We ran DFT (r2SCAN) on Cu3TiTa3O11 (copper titanium tantalum oxide) (space group C2, no. 5) and found that its V/N is 11.5 Å^3/atom.
When Au2InBi2 (space group P21/m) is calculated with PET-OMat-S (machine-learned potential), the V/N is 26.9 Å^3/atom.
When NiPd5As4 (nickel palladium arsenide) (space group C2/m, no. 12) is calculated with DFT (r2SCAN), the V/N is 16.1 Å^3/atom.
We ran r2SCAN+rVV10 on Rb2UTe3 (space group C2/m) and found that its V/N is 40.3 Å^3/atom.
When intermetallic Y6IrSn2 (space group P-62m, no. 189) is calculated with DFT (r2SCAN), the V/N is 27.7 Å^3/atom.
When AgCuZrSe3 (space group Cmcm) is calculated with DFT (r2SCAN), the V/N is 20.9 Å^3/atom.
When ordered Hf0.5Ti0.5Ge2 (space group Amm2, no. 38) (+2.4% (001) biaxial strain) is calculated with DFT (r2SCAN), the V/N is 17.4 Å^3/atom.
When GdHAt2 (space group P63/mmc, no. 194) is calculated with rVV10, the V/N is 29.3 Å^3/atom.
When InB3AsPSb2 (space group P1, no. 1) is calculated with hybrid DFT (HSE06), the V/N is 18.2 Å^3/atom.
When PuHBr2 (space group R3m, no. 160) is calculated with r2SCAN+rVV10, the V/N is 23.5 Å^3/atom.
When Fe5Ni6Al (space group Immm) is calculated with DFT (r2SCAN), the V/N is 11.3 Å^3/atom.
When MgGeIn2O5 (space group P3m1) is calculated with r2SCAN+rVV10, the V/N is 12.5 Å^3/atom.